Sc<sub>8</sub>CN<sub>3</sub> in R-3m, rhombohedral (compare: mixture) was studied in RPBE, where its V<sub>0</sub> (RPBE) equals 16.84 Å3/atom and its ΔE<sub>f</sub> (RPBE) equals -0.980 eV atom⁻¹.